Computed values

crystal, symmetry, method, remark, energy of formation [eV per atom]
CsTmZnS3, No. 63, r2SCAN+rVV10, -, -1.80
B4Al3Sb4As3, Imm2, PBEsol, -, 0.24
Mg3Rh2PdSn3, No. 189, r2SCAN, -, -0.46
Sr2Rh4PdSb3, No. 115, r2SCAN, -, -0.69
BaLaNi2Ge4, No. 38, r2SCAN, -, -0.63
WMo3TiC5, No. 38, r2SCAN, -, -0.20
InZr3N5, No. 63, r2SCAN, -, -1.34
K2MnCr2Se6, No. 12, r2SCAN, -, -1.03
Ni4Ge3As9, Cm, r2SCAN, -, -0.16
GePb10C3, No. 160, SOGGA, doubtful: it includes the strain energy of another functional's geometry, 0.91
TaVO3F4, No. 156, r2SCAN, -, -3.06
MnCu2, No. 62, BEEF-vdW, doubtful: it includes the strain energy of another functional's geometry, 0.12
La2GaAs, No. 63, r2SCAN+rVV10, -, -1.24
Hf5MnZn4, No. 123, r2SCAN, -, -0.21
Ca3Pb5Br16, No. 8, r2SCAN+rVV10, -, -1.49
InRe3N6, No. 182, r2SCAN, -, -0.16